First-principles data

crystal & symmetry & case & theory & remark & result \\
\hline
Rh$_{2}$Sb & Fm$\bar{3}$m, cubic & - & r2SCAN & - & formation enthalpy -0.4 eV per atom \\
Fe$_{3}$In (0001) surface & P6$_{3}$/mmc, hexagonal & 8.4 Å film & WC & doubtful: it includes the strain energy of another functional's geometry & surface energy σ 2.2 J/m² \\
MgHf$_{3}$N & R$\bar{3}$m, rhombohedral & - & SevenNet-0 (machine-learned potential) & - & atomic volume 18 Å³/atom \\
LiAlTe$_{2}$ & I$\bar{4}$2d, tetragonal & $\mathrm{Al_{Li}}$, in the growth that favours it most & r2SCAN+rVV10 with HSE06 band edges & - & formation energy ΔE$_{f}$ with the Fermi level at the center of the bandgap 1.27 eV \\
SnGe$_{7}$ & P$\bar{4}$3m, cubic & XPS Ge 3d signal, reference: germanium, in space group 227 & r2SCAN & - & binding energy E$_{B}$ (E$_{F}$ = 0) 29.34 eV; core-level shift (CLS) -0.02 eV; core-level shift in the initial-state approximation 0.16 eV; final-state contribution to the CLS -0.18 eV \\
C$_{6}$H$_{6}$CdCl$_{2}$N$_{4}$ & P2$_{1}$/c, monoclinic & - & r2SCAN+rVV10 & - & electron effective mass for density of states calculations 17 m₀; CB effective density of states at 300 K 1.7e+21 cm⁻³; gap to the next-higher conduction band 0.00 eV; effective mass of holes 23 m₀; valence band DOS mass 18 m₀; effective valence band density of states (300 K) 1.9e+21 cm⁻³ \\
CuHgInTe$_{3}$ & Cc, monoclinic & - & r2SCAN+rVV10 & - & modulus of rigidity 18 GPa; Young's modulus of elasticity 49 GPa \\
cubic Laves phase HfZn$_{2}$ (100) surface & - & half a plane of Hf termination above 2 Zn & r2SCAN & - & electron work function 3.8 eV \\
Cd$_{3}$STe$_{2}$ & P1, triclinic & $\mathrm{I_{Te}}$ (site 1 of 4), 1 in 8 & PET-OMAD-S (machine-learned potential) & - & substitution energy E$_{sub}$ 0.0 eV \\
Na$_{3}$PaF$_{8}$(110)/CuGaS$_{2}$(110) interface & - & - & r2SCAN+rVV10 & - & work of separation per unit area 0.468 J/m²; minimum atom–atom distance between film and substrate 1.98 Å; interface dipole potential -1.95 eV \\
Rb$_{2}$NaNiF$_{6}$ & I4/mmm, tetragonal & - & r2SCAN+U & - & logarithmic derivative of the magnetic moment with respect to volume 0.14; inverse volume compressibility 49.1 GPa \\
bazirite (BaZrSi$_{3}$O$_{9}$) & - & - & r2SCAN & - & hole polaron coupling constant (Froehlich alpha) 7.93; ⟨ħω_LO⟩ 59 meV \\